Simulation summary

monoclinic CuAl (001)/brownmillerite barium indate (100); r2SCAN+rVV10; d_min (film–substrate): 1.78 Å; interface dipole potential: 0.576 eV
BaMg5Si2 (Immm); r²SCAN; average interband dielectric loss factor ε″ over the 800–2500 nm band: 23